formula	symmetry	case	theory	remark	result
monoclinic InGaZnO4 (IGZO)	P2/m	pair made of a Sn-on-In substitution and an In vacancy (Sn_In–V_In), ordered mixed crystal	HSE06	the host may rearrange around Sn_In–v_In(+1)	total magnetisation (charge state +1) 1 Bohr magnetons
monoclinic gallium(III) oxide	-	Be-on-Ga substitution (Be_Ga)	HSE06	-	total magnetisation (charge state +1) 2 Bohr magnetons; total magnetisation (charge state 0) 1 Bohr magnetons; total magnetisation (charge state -1) 0 Bohr magnetons